formula; symmetry; theory; remark; enthalpy of formation [eV/atom]
Cu6TaTi2; P6/mmm, #191; HSE06 hybrid DFT; doubtful: it includes the strain energy of another functional's geometry; 0.0
Pt3Pd4Cr; Immm, #71; r2SCAN meta-GGA; -; -0.2